Simulation summary

K₃GdSc₂O₆ in C2/m by r2SCAN+U ΔSCF, scaled to measurement => estimated position of the lowest-energy 4f–5d absorption of trivalent cerium 2.06 eV